DFT results

Crystal, Symmetry, System, Method, Result
In2GeTe, I-42d, -, r2SCAN+rVV10, centre of gravity of the occupied Ge 4p states with respect to the top of the valence band -2.24 eV; n(Te 5s) per atom summed over filled states 1.7; centre of gravity of the occupied Te 5s states with respect to the top of the valence band -11.43 eV; n(Te 5p) per atom summed over filled states 4.3; centre of gravity of the occupied Te 5p states with respect to the top of the valence band -2.91 eV
VAsTe, "Immm, No. 71", -, DFT-r2SCAN, atomic volume 20.0 A^3/atom
Sr2HfTa3O7, I4mm, -, DFT-r2SCAN, net magnetization 0.00 μB/atom
TiIr6Al5, Immm, -, DFT-r2SCAN, electric field gradient V_zz at Ti -0.28 ×10²¹ V/m²; EFG asymmetry parameter η at the Ti site 0.98; Ti quadrupolar coupling magnitude 1.69 MHz; highest Ti NQR frequency 0.325 MHz
Te8S, C2, "temperature: 600, bands: hse06, carriers: holes, doping: 19", r2SCAN's bands fitted to HSE06's (with spin-orbit coupling), SOC-included HSE06 gap of the input bands 0.92 eV
DyCrO3, Pnma, -, r2SCAN+U, bulk modulus B 211 GPa
ZnAgBa3, "C2/m, No. 12", -, DFT-r2SCAN, saturation magnetization 0.005 T; DOS spin polarization at E_F 6 %
BaZnGa, P-6m2, -, DFT-r2SCAN, lowest optical phonon frequency at Γ (imaginary shown as negative) 76.97 cm^-1; 300 K electron mean free path 3.443 nm